First-principles data

crystal  space group  functional  magnetic moment per atom [μB per atom]
Sc₂VO₄  C2/m  r²SCAN+U  0.00
CaIr₂O₅  P2/m  r2SCAN meta-GGA  0.01
Cu₂AlBSe₄  I4̄  r2SCAN meta-GGA  0.00
MnSnSb  Fmmm  r2SCAN meta-GGA  0.00
Sr₂CaPd  Pnma  r2SCAN meta-GGA  0.00
Co₃Ni₄Ir  C2/m  r2SCAN meta-GGA  1.14
Y2ErAuZn2  P-3m1  HSE12  0.53
Co4PtPd4  I4/mmm  DFT (PBEsol)  0.97
BiMg₃₀VO₃₂  P4/mmm  r²SCAN+U  0.00
CsAg₂MoCl₈  P1̄  r²SCAN+U+rVV10  0.08
Sc₂ZrCo  Cmcm  r2SCAN meta-GGA  0.00
V4WMn3  P4/mmm  r2SCAN meta-GGA  0.00
Y₆ScIn₅  Immm  r2SCAN meta-GGA  0.00
Mn₄Ta₂O₉  P3̄c1  r²SCAN+U  0.00
Fe₁₄CoNi  Cmmm  r2SCAN meta-GGA  2.50
Mo2Fe3Al  P4/mmm  r2SCAN meta-GGA  0.56